DFT results

| Formula | Space group | Theory | Remark | Result |
|---|---|---|---|---|
| tetragonal Sr2CuCoSi2 | No. 115 | r²SCAN+rVV10 | another spin order may be lower | net magnetic moment 1.25 μB per formula unit |
| double perovskite La2MgGeO6 | - | HSE06 | - | magnetic moment 0.00 μB/formula unit |
| tetragonal HfTi2As | No. 86 | PBEsol | - | net moment 0.00 μB per formula unit |
| cubic NbGe32Si31 | No. 215 | r²SCANh | the magnetic order is undecided | net moment 1.00 μB per formula unit |
| Co4AgTi5 | P4/mmm | PBEsol | doubtful | total magnetic moment 3.21 μB per formula unit |
| tetragonal Th2Au2In | No. 127 | r²SCAN | - | magnetic moment 0.00 μB/formula unit |
| trigonal Ce2Si2IBr | No. 156 | r²SCAN+rVV10 | - | magnetic moment per formula unit 0.00 μB |
| tetragonal VAg3 | No. 139 | LDA | not the ground state | total magnetic moment 2.38 μB/formula unit |
| Ti2O3 | Cmcm | r²SCAN+U | - | total magnetic moment 0.00 μB per formula unit |
| Fe3Co3Ni | I4mm | HSE06 | another spin order may be lower | total spin moment per formula unit 15.26 μB |
| orthorhombic BaLaCrO4 | No. 36 | r²SCAN+U | - | net moment per formula unit 0.00 μB |
| hexagonal Fe6AlGaSi4 | No. 191 | PBEsol | another spin order may be lower | total spin moment 8.06 μB/formula unit |
| orthorhombic Ba6Au2In | No. 71 | r²SCAN | - | net magnetic moment per formula unit 0.31 μB |
| monoclinic RbSr3AsI4 | No. 11 | r²SCAN | - | total magnetic moment 0.00 μB/formula unit |
| rhombohedral H4Si6CO12 | No. 166 | r²SCAN | - | net magnetic moment 0.00 μB/formula unit |
| IrI2F2 | Cmmm | optB86b-vdW | - | total spin moment per formula unit 0.00 μB |